## Ru₂GaAl (space group Fm3̄m)
PBEsol results
remark: without LO-TO splitting
top optical phonon: 324 cm⁻¹